Calculated properties

When Mg on La's site in LaInS3 [Pnma] (in the growth that favours it most) is calculated with r2SCAN with HSE06 band edges, the defect formation energy at the valence band maximum (q = +1) is 0.46 eV and the defect formation energy at the valence band maximum (q = -1) is 2.12 eV.
We ran r2SCAN+rVV10 with HSE06 band edges on interstitial H in Mg4Se3S [Pmn21] (at the chemical potential limit most favorable to the defect) and found that its defect formation energy at the valence band maximum (q = +1) is 0.12 eV, its defect formation energy at the valence band maximum (q = 0) is 2.73 eV and its defect formation energy at the valence band maximum (q = -1) is 4.26 eV.
We ran r2SCAN with HSE06 band edges on interstitial H in barium molybdate (BaMoO4) [P21/m] (at the chemical potential limit most favorable to the defect) (remark: further charges may be stable) and found that its defect formation energy at the valence band maximum (q = +1) is -2.08 eV, its defect formation energy at the valence band maximum (q = 0) is 2.06 eV and its defect formation energy at the valence band maximum (q = -1) is 5.89 eV.
We ran r2SCAN+rVV10 with HSE06 band edges on a vacancy on the Zn sublattice in ZnK4As2 [R-3m] (at the chemical potential limit most favorable to the defect) and found that its defect formation energy at the valence band maximum (q = +2) is 0.12 eV, its defect formation energy at the valence band maximum (q = +1) is 0.08 eV, its defect formation energy at the valence band maximum (q = 0) is 0.86 eV, its defect formation energy at the valence band maximum (q = -1) is 2.37 eV and its defect formation energy at the valence band maximum (q = -2) is 4.34 eV.
We ran r2SCAN with HSE06 band edges on W vacancy in Zn3WN4 [Pmn21] (in equilibrium with the phases into which the crystal would decompose) (remark: further charges may be stable) and found that its defect formation energy at the valence band maximum (q = +4) is 2.78 eV, its defect formation energy at the valence band maximum (q = +3) is 3.55 eV, its defect formation energy at the valence band maximum (q = +2) is 3.61 eV, its defect formation energy at the valence band maximum (q = +1) is 5.67 eV, its defect formation energy at the valence band maximum (q = 0) is 7.06 eV and its defect formation energy at the valence band maximum (q = -1) is 9.71 eV.
When a vacancy on the Mg sublattice in MgCu2SiTeSe3 [Cm] (at the chemical potential limit most favorable to the defect) is calculated with r2SCAN with HSE06 band edges (remark: further charges may be stable), the defect formation energy at the valence band maximum (q = +2) is 2.28 eV, the defect formation energy at the valence band maximum (q = -1) is 1.66 eV and the defect formation energy at the valence band maximum (q = -2) is 2.00 eV.
We ran r2SCAN with HSE06 band edges on a Cl dopant on an O site in Ga4SiO8 [C2/m] (most favourable growth environment for this defect, position 4i, (x, y, z) = (0.35, 0, 0.54)) and found that its defect formation energy at the valence band maximum (q = +1) is -1.12 eV, its defect formation energy at the valence band maximum (q = 0) is 2.53 eV and its defect formation energy at the valence band maximum (q = -1) is 6.62 eV.
We ran r2SCAN+rVV10 with HSE06 band edges on a La interstitial in Bi2La4S9 [Pnma] (at the chemical potential limit most favorable to the defect) (remark: further charges may be stable) and found that its defect formation energy at the valence band maximum (q = +3) is 0.13 eV, its defect formation energy at the valence band maximum (q = +2) is 1.69 eV, its defect formation energy at the valence band maximum (q = +1) is 3.33 eV and its defect formation energy at the valence band maximum (q = 0) is 5.01 eV.
We ran r2SCAN+rVV10 with HSE06 band edges on Cu vacancy in CuP2Se [Pbca] (in the growth that favours it most) and found that its defect formation energy at the valence band maximum (q = 0) is 0.92 eV and its defect formation energy at the valence band maximum (q = -1) is 0.98 eV.
We ran r2SCAN with HSE06 band edges on a Sn dopant on an In site in indium gallium zinc oxide (ZnInGaO4) [R3m] (at the chemical potential limit most favorable to the defect) (remark: further charges may be stable) and found that its defect formation energy at the valence band maximum (q = +1) is -2.81 eV and its defect formation energy at the valence band maximum (q = 0) is 0.17 eV.
We ran r2SCAN+rVV10 with HSE06 band edges on a vacancy on the Pt sublattice in SnPt2S6 [C2/m] (at the chemical potential limit most favorable to the defect) and found that its defect formation energy at the valence band maximum (q = +2) is 1.76 eV, its defect formation energy at the valence band maximum (q = +1) is 2.06 eV, its defect formation energy at the valence band maximum (q = 0) is 2.91 eV, its defect formation energy at the valence band maximum (q = -1) is 4.26 eV, its defect formation energy at the valence band maximum (q = -2) is 5.68 eV and its defect formation energy at the valence band maximum (q = -3) is 7.78 eV.
We ran r2SCAN with HSE06 band edges on a vacancy on the Ge sublattice in barium orthogermanate (Ba2GeO4) [P21/c] (at the chemical potential limit most favorable to the defect) (remark: further charges may be stable) and found that its defect formation energy at the valence band maximum (q = +3) is -1.86 eV, its defect formation energy at the valence band maximum (q = +2) is -1.04 eV, its defect formation energy at the valence band maximum (q = +1) is 0.64 eV, its defect formation energy at the valence band maximum (q = 0) is 2.92 eV, its defect formation energy at the valence band maximum (q = -1) is 5.74 eV and its defect formation energy at the valence band maximum (q = -2) is 8.45 eV.
When an Al dopant on a Be site in BeZn3Te4 [P-43m] (at the chemical potential limit most favorable to the defect) is calculated with r2SCAN+rVV10 with HSE06 band edges, the defect formation energy at the valence band maximum (q = +1) is -0.90 eV, the defect formation energy at the valence band maximum (q = 0) is 1.56 eV and the defect formation energy at the valence band maximum (q = -1) is 3.65 eV.
When Tm on Ag's site in chalcopyrite AgGaSe2 [I-42d] (in the growth that favours it most) is calculated with r2SCAN+rVV10 with HSE06 band edges (remark: further charges may be stable), the defect formation energy at the valence band maximum (q = +2) is 0.36 eV, the defect formation energy at the valence band maximum (q = +1) is 1.74 eV and the defect formation energy at the valence band maximum (q = 0) is 3.17 eV.
When Cl on O's site in Al4SnO7 [Pmn21] (site 4b at 0.15 0.2 0.66, in the growth that favours it most) is calculated with r2SCAN with HSE06 band edges (remark: further charges may be stable), the defect formation energy at the valence band maximum (q = +1) is -1.14 eV, the defect formation energy at the valence band maximum (q = 0) is 2.62 eV and the defect formation energy at the valence band maximum (q = -1) is 7.64 eV.
When a Sr-on-Th antisite in ThSrBr6 [Pmma] (at the chemical potential limit most favorable to the defect) is calculated with r2SCAN+rVV10 with HSE06 band edges (remark: further charges may be stable), the defect formation energy at the valence band maximum (q = -1) is 3.43 eV and the defect formation energy at the valence band maximum (q = -2) is 4.58 eV.